Computed values

double perovskite Ca$_{2}$FeSbO$_{6}$ by hybrid DFT (HSE06) -> high-frequency relative permittivity 4.21, RI 2.05, refractive index anisotropy (Δn) 0.017, below-bandgap Fresnel reflectance 0.119, electronic polarizability volume 14.4 Å³ per formula unit
cubic TiN(100)/B1 LaBi(100) by r²SCAN+rVV10 -> ideal work of separation 0.87 J/m², shortest distance across the interface 2.70 Å, contact potential difference Φ(TiN) − Φ(LaBi) -1.00 eV
triclinic C$_{5}$H$_{8}$BrIN$_{2}$OS (No. 2) by r²SCAN+rVV10 -> electric field gradient V$_{zz}$ at O -13.7 ×10²¹ V/m², η of the EFG at O 0.22, magnitude of e²qQ/h at the O site 8.47 MHz, highest O NQR frequency 2.52 MHz, electric field gradient V$_{zz}$ at S 17.2 ×10²¹ V/m², η of the EFG at S 0.79
Zr6Ga2Al (P-62m), (10-10) surface, 13.0 Å film by HSEsol (remark: doubtful: it includes the strain energy of another functional's geometry) -> surface energy γ 2.08 J/m²
hexagonal Mn$_{2}$AlC (No. 194) by DFT (r2SCAN) -> CIE 1976 lightness 77, colour parameter a* -2, color parameter b* 7, chroma (C*$_{ab}$) 7
monoclinic AsPSe$_{3}$ (No. 12) by PBEsol+D3(BJ) (remark: doubtful: it includes the strain energy of another functional's geometry) -> ΔE$_{f}$ 0.00 eV/atom
tetragonal CaMg$_{2}$Ge (No. 129) by DFT (r2SCAN) -> average Ca Bader charge 1.34 e, average Mg Bader charge 0.80 e, average Ge Bader charge -2.93 e
amorphous WO3, Mo on W's site by hybrid DFT (HSE06) (remark: this method failed its lab check; a learned potential made the glass; the carrier often lies away from the defect) -> standard deviation over sites of the -2/-3 transition level above the valence band edge 0.26 eV, standard deviation over sites of the 0/-2 transition level above the valence band edge 0.23 eV, standard deviation over sites of the -1/-3 transition level above the valence band edge 0.18 eV
Cs2PtTe3 (Cmcm) by hybrid DFT (HSE06) -> theoretical lowest direct bandgap 1.22 eV, theoretical band gap with SOC 1.20 eV
triclinic Ag$_{5}$Zn$_{2}$Al$_{2}$ (No. 2) by DFT (r2SCAN) -> worst-axis resistivity scaling figure of merit ρ$_{0}$ × λ 13.0 ×10⁻¹⁶ Ω m²
monoclinic HfTi$_{2}$O$_{6}$ (No. 12) by DFT (r2SCAN) -> electron effective mass m$_{n}$* (density of states) 2.0 m_0, effective density of states for electrons at T = 300 K 6.9e+19 cm⁻³, CB1–CB2 separation 0.31 eV, effective mass of a hole (m*$_{h}$) 1.6 m_0, hole DOS effective mass 2.0 m_0, effective DOS N$_{v}$ (T = 300 K) 6.8e+19 cm⁻³
CaAs2O6 (P-31m), Er on Ca's site, in the growth that favours it most by r²SCAN with HSE06 band edges -> formation energy E$_{f}$ of the defect with charge +1 for a Fermi level at the top of the valence band -2.78 eV, formation energy E$_{f}$ of the defect with charge -1 for a Fermi level at the top of the valence band 7.55 eV